Calculated properties

At the r2SCAN+rVV10 level, MnBiRbSe3 [P21/m] shows a quadrupole coupling size (Bi) of 101 MHz, a highest NQR line (Bi) of 16.7 MHz, a field gradient Vzz (Mn) of -1.49 ×10²¹ V/m², a field gradient's asymmetry (Mn) of 0.56, a quadrupole coupling size (Mn) of 11.9 MHz and a highest NQR line (Mn) of 3.38 MHz.